Computed values

Ca2Mg2Au4AlGa (space group C222), -3% biaxial strain in the (010) plane by DFT (r2SCAN) -> maximum first-shell bond length around aluminum 2.873 Å, strain along the (010) plane normal 3.115 %